Simulation summary

- ScTe$_3$ [#63]: r2SCAN+rVV10 distance to the convex hull 89 meV/atom, cohesive energy 3.74 eV atom⁻¹, total DOS at the Fermi energy 0.23 per eV per atom, unrenormalized Sommerfeld coefficient γ$_0$ 2.20 mJ/(mol K²), volumetric mass density 6.34 g/cm^3, formation enthalpy with spin-orbit coupling -0.805 eV atom⁻¹
- TaWIr6 [P4/mmm]: DFT (r2SCAN) distance to the convex hull 31 meV/atom, cohesive energy 7.86 eV atom⁻¹, total DOS at the Fermi energy 0.38 per eV per atom, unrenormalized Sommerfeld coefficient γ$_0$ 7.20 mJ/(mol K²), volumetric mass density 21.5 g/cm^3, formation enthalpy with spin-orbit coupling -0.526 eV atom⁻¹
- RhHfSi$_2$ [#62]: DFT (r2SCAN) distance to the convex hull 59 meV/atom, cohesive energy 6.08 eV atom⁻¹, total DOS at the Fermi energy 0.41 per eV per atom, unrenormalized Sommerfeld coefficient γ$_0$ 3.88 mJ/(mol K²), volumetric mass density 9.35 g/cm^3, formation enthalpy with spin-orbit coupling -0.793 eV atom⁻¹
- PtCoFe$_2$N [#123]: DFT (r2SCAN) distance to the convex hull 22 meV/atom, cohesive energy 5.11 eV atom⁻¹, total DOS at the Fermi energy 0.55 per eV per atom, unrenormalized Sommerfeld coefficient γ$_0$ 6.45 mJ/(mol K²), volumetric mass density 11.19 g/cm^3, formation enthalpy with spin-orbit coupling -0.195 eV atom⁻¹